First-principles data

crystal & symmetry & case & functional & remark & result \\
\hline
Al5As3Se3 & Cm & - & r2SCAN & - & ΔHf -0.78 eV/atom \\
Mo3WS3Te5 & Pm & point defect P_S (site 1 of 3), 16.7% P doping & r2SCAN+rVV10 & - & computed width of the largest electronic gap close to EF 0.363 eV; computed electronic gap between occupied and empty levels 0.000 eV \\
CuAs & P6_3/mmc & - & r2SCAN & - & compression modulus 114 GPa \\
AuCuPtMg3Y3 & P-6 & - & r2SCAN & - & ε2^inter(3 eV) 8.1; ε2^inter(5 eV) 6.2 \\
InZn4Ba2Ge3 & P-4m2 & neutral point defect V_Ge (4-fold site), 30-atom supercell, referenced to the pure elements & HSE06 & doubtful: it includes the strain energy of another functional's geometry & E_form 0.95 eV \\
Pd2ZrSc3 & P4/mmm & - & AM05 & - & density of states within about 0.2 eV of the Fermi energy 0.987 states/eV per atom \\
Ga3RhY & Pm-3m & - & r2SCAN & - & compression modulus 115 GPa \\
C8H12 & C2/c & under 4 GPa pressure & r2SCAN+D3(BJ) & - & lowest zone-center optical phonon frequency (negative if imaginary) 102.5 cm^-1 \\
La2InGe & Amm2 & neutral La vacancy (next to 4 Ge and 3 In), 28-atom cell & HSE06 & - & density of states within about 0.4 eV of the Fermi energy 0.615 states/eV per atom \\
Zr2LiN3 & Cmcm & - & phonons at Γ and the response to a field (r2SCAN) & - & static relative permittivity supplied to AMSET 24.0; effective energy of the polar optical phonons 79 meV \\
InRh6Ir & P4/mmm & - & PET-OMAD-S (machine-learned potential) & - & cell volume per atom 14.2 Å3/atom \\
CdHgTeS & R3m & - & r2SCAN+rVV10 & - & 450 nm reflectance 32 %; 550 nm reflectance 31 %; 633 nm reflectance 29 %; 650 nm reflectance 29 % \\
Mo2W3S6Se4 & Cm & nanosheet, 2-layer-thick film & rVV10 & - & cleavage energy 0.48 J m-2 \\
GaNiV4 & Cmmm & - & r2SCAN & - & mean Bader effective charge QB of V 0.32 e; mean Bader effective charge QB of Ni -0.86 e; mean Bader effective charge QB of Ga -0.43 e \\
ZrHfGe2Se8 & I-4 & - & PET-OMAD-S (machine-learned potential) & - & GH 29.28 GPa; E_VRH 78.38 GPa; C11 133.0 GPa; C12 58.58 GPa; C13 54.75 GPa; C33 125.6 GPa \\
IrBaP & P2_13 & positive charge carriers (holes) & r2SCAN+SOC & The undoped crystal's own electrons and holes change the coefficient by 10 μV/K or more up to 10²¹ per cm³ at 300 K, up to 10²¹ at 600 K and up to 10²¹ at 900 K, and the second set's often at heavier doping and lower temperature too. Those values, of which some even have their sign reversed, hang on the overlap, and on giving electrons and holes the same relaxation time. r2SCAN can close a real gap. HSE06 gives these bands no gap & thermoelectric power (TEP) at 600 K with doping of 1e+18 per cubic centimetre 1 uV/K; thermoelectric power (TEP) at 600 K with doping of 1e+19 per cubic centimetre 1 uV/K; thermoelectric power (TEP) at 600 K with doping of 1e+20 per cubic centimetre 1 uV/K; thermoelectric power (TEP) at 600 K with doping of 1e+21 per cubic centimetre 6 uV/K \\
Ag3NaO2 & Ibam & - & r2SCAN & - & E_above_hull 0.0 meV per atom; atomisation energy per atom 3.13 eV/atom; volumetric mass density 6.61 g/cm3 \\
Y4MgAgAl2 & R-3m & - & r2SCAN & - & volume-specific absorption cross-section σ_abs/V of a small sphere in H₂O (400–700 nm) 17 μm²/μm³; volume-specific absorption cross-section σ_abs/V of a small sphere in H₂O (700–1350 nm) 4.6 μm²/μm³ \\
Ta2Co9Ga & P-3m1 & - & r2SCAN & - & ΔHf -0.02 eV/atom \\
MgMnC2O6 & R-3 & - & r2SCAN+U & - & 298 K rms displacement ⟨u_c²⟩^(1/2) of magnesium atoms 0.081 Å; square root of the mean-square displacement (MSD) of Mg along an axis normal to c at 298 K 0.075 Å; 298 K rms displacement ⟨u_c²⟩^(1/2) of manganese atoms 0.083 Å; square root of the mean-square displacement (MSD) of Mn along an axis normal to c at 298 K 0.079 Å; 298 K rms displacement ⟨u_c²⟩^(1/2) of carbon atoms 0.078 Å; square root of the mean-square displacement (MSD) of C along an axis normal to c at 298 K 0.070 Å \\
WFeLiO4Cl & P2_1/m & - & HSE06 & - & computed min. direct gap 3.44 eV; computed band gap with SOC 3.42 eV \\
Ni5CoAs & P4/mmm & - & r2SCAN & - & magnitude of the As quadrupole coupling constant 12.9 MHz; highest As NQR frequency 6.47 MHz \\
GaZnON & Pca2_1 & point defect Mg_Ga & HSE06 & further charges may be stable & acceptor level (0/1-) above Ev 0.65 eV; acceptor level (0/1-) below Ec 2.02 eV \\
AlSc7 & Fm-3m & - & r2SCAN & metallic, and in good metals electrons carry most of the heat & bulk/shear modulus ratio 1.75; longitudinal wave velocity 5.88 km/s; transverse elastic wave velocity vt 3.35 km/s; mean sound velocity vm 3.72 km/s; Debye temperature 387 K; theoretical minimum κL 0.85 W/(m·K) \\